DFT results

silver chromium telluride (AgCrTe<sub>2</sub>) (R-3m) was studied in r2SCAN+rVV10, where its volume of the unit cell (hexagonal axes) equals 285.5 Å³ and its number of formula units Z equals 3.